compound; space group; method; result
Zn₄SeS₃; R3m, #160; HSE06; "calculated minimum direct band gap 2.64 eV; calculated band gap with SOC 2.51 eV; crystallographic density Dx 4.37 g cm⁻³; formation energy ΔEcp relative to the most competing phases 10 meV atom⁻¹"
RbB₄CN₃; P6̄m2, #187; HSE06; calculated minimum direct band gap 1.69 eV
LaMgH5; Cmcm; HSE06; "calculated minimum direct band gap 2.68 eV; calculated band gap with SOC 2.43 eV"
KGdHgTe₃; Cmcm, #63; HSE06; "calculated minimum direct band gap 1.64 eV; calculated band gap with SOC 1.43 eV"
BaMgSe₂; Cmcm, #63; HSE06; "calculated minimum direct band gap 2.96 eV; calculated band gap with SOC 2.72 eV"
Cu₂CrO₅; C2/c, #15; HSE06; "calculated minimum direct band gap 2.61 eV; crystallographic density Dx 4.62 g cm⁻³"
Gd₂GeO₅; Pnma, #62; HSE06; calculated minimum direct band gap 5.48 eV
Li3AmP2; P-3m1; HSE06; calculated minimum direct band gap 1.16 eV